DFT results

1. Li4Ag2Te3 (P-3m1): r²SCAN+D4 with the gap of HSE06, with independent particles extinction coefficient κ of the film at a wavelength of 193 nm 2.45, film n at 193 nm 1.74
2. InRhTb4 (No. 216): r²SCAN single-crystal elastic constant C11 109 GPa, single-crystal elastic constant C12 43.7 GPa, single-crystal elastic constant C44 32.5 GPa
3. Cu2Sc (No. 139): r²SCAN r.m.s. amplitude of thermal vibration of Sc along the c-axis at T = 298 K 0.081 Å, u_rms of Sc perpendicular to c at 298 K 0.081 Å, r.m.s. amplitude of thermal vibration of Cu along the c-axis at T = 298 K 0.088 Å, u_rms of Cu perpendicular to c at 298 K 0.108 Å
4. Zn4TiZr (No. 216), (001)-plane biaxial strain: +0.75%: r²SCAN computed bandgap 0.00 eV
5. PdHf (No. 11): LDA (VWN) near-Fermi-level density of states (DOS, window half-width ≈ 0.2 eV) 0.656 states/eV per atom, average electron speed at the Fermi level 2.990 10⁵ m/s
6. Ca3Sr11 (No. 71): r²SCAN ρλ product along the least favorable axis 161 ×10⁻¹⁶ Ω m²
7. Ni(NO3)2 (nickel dinitrate) (No. 205): r²SCAN+U formation energy per atom -0.60 eV/atom [experiment: Ni(NO3)2 (phase not stated): formation enthalpy = -99.2 kcal/mol, or -0.478 eV/atom (298 K)]
8. SnO (Cmce), electrons: HSE06 + spin-orbit coupling thermopower S with 1e+18 carriers/cm³ at 600 K -570 uV/K, thermopower S with 1e+19 carriers/cm³ at 600 K -372 uV/K, thermopower S with 1e+20 carriers/cm³ at 600 K -186 uV/K, thermopower S with 1e+21 carriers/cm³ at 600 K -61 uV/K
9. CuAg2PO4 (No. 1): r²SCAN bulk modulus B 79 GPa
10. Cd2Mg4TeSe5 (No. 1), uniaxial strain ∥ [001]: +2%: vdW-DF3-opt1 energy relative to the unstrained structure 1.433 meV per atom, tension-positive uniaxial stress 0.862 GPa
11. HgZnSe2 (R3m): r²SCAN + spin-orbit coupling SOC-corrected r2SCAN band gap 0.16 eV
12. CrNb2B2 (No. 127): r²SCAN ratio of absorption cross-section to particle volume for a small sphere suspended in water at wavelengths of 400 to 700 nm 11 μm²/μm³, ratio of absorption cross-section to particle volume for a small sphere suspended in water at wavelengths of 700 to 1350 nm 3.8 μm²/μm³
13. LaFe12B6 (R-3m): r²SCAN + spin-orbit coupling MAE per unit volume -0.89 MJ/m³, E_MCA -0.095 meV per magnetic atom, total spin magnetisation (μ₀M_spin) 1.48 T
14. Pt12Mg3Sb (No. 123): r²SCAN shear modulus 74.6 GPa, modulus of elasticity 200 GPa, Poisson's ratio 0.34, crystal density 17 g cm⁻³, bulk modulus 208 GPa, AU 0.34
15. amorphous Si75B25 oxynitride with 65% N: r²SCAN+rVV10 (remark: a learned potential made the glass) compressional wave velocity 8.50 km/s, transverse sound velocity 4.88 km/s
16. zinc blende indium(III) nitride (100) surface, terminated by a half-occupied layer of In over N: r²SCAN mean in-plane tensile surface stress -0.7 N/m
17. TiNiFrOF5 (No. 74): r²SCAN+U Ni spin moment magnitude (with SOC) 1.75 μB
18. PbBe2SiAs4 (No. 82): r²SCAN phonon mean free path at 50% cumulative lattice thermal conductivity at 300 K (BTE, r2SCAN) 339.3 nm, four-phonon contribution to the total scattering rate of heat-carrying phonons at 300 K (BTE, r2SCAN) 7.0 %
19. GaCdCuS3 (No. 8): HSE06 + spin-orbit coupling intrinsic Seebeck coefficient at 900 K -474 uV/K
20. film of hexagonal BN(0001) on cubic TiCoSb(110): r²SCAN+rVV10 with HSE06 band edges VBM of the film relative to the substrate -2.19 eV, CBM of the film relative to the substrate 1.93 eV
21. AlP2 (P6/mmm): HISS volume per atom 15.1 Å³/atom
22. InZnPd4Sc2 (No. 166), (11-20)-plane biaxial strain: -0.75%: r²SCAN volume per atom 16.6 Å³/atom
23. Ga6ZrY (No. 123): r²SCAN real part of the relative permittivity at 633 nm -4.6, imaginary part of the dielectric function at 633 nm 31
24. α-zinc pyrovanadate, Cl-for-O substitution (Cl(O)), 8f site at (0.22, 0.42, 0.11): r²SCAN with HSE06 band edges ZPL for capture of a valence-band hole (initial charge state 0) 2.35 eV, E_rel (h⁺ capture at q = 0) 0.60 eV, average phonon energy ⟨ħω⟩ for hole trapping at a defect of charge 0 93 meV, classical activation barrier to radiationless hole capture at a centre of charge 0 1.28 eV, peak emission energy Eem for hole capture at charge 0 (if radiative) 1.75 eV, emission linewidth at 300 K for hole capture by the 0 charge state 0.57 eV